Calculated properties

Compound  Space group  Theory  Result
cubic Mg3P2  Pn-3m, no. 224  SevenNet-0 (machine-learned potential)  cell volume V 221.4 Å³; number of atoms in the cell 10
MgWRh2  Cmmm  HSE06  cell volume V 116.6 Å³; number of formula units Z 2; volume per atom 14.58 Å³
monoclinic In4GaP3As2  Cm, no. 8  PBEsol  cell volume V 506.6 Å³; number of formula units Z 2
rhombohedral Cr5Al2C3  R-3m, no. 166  PBEsol  cell volume V (hexagonal axes, 30 atoms) 310.3 Å³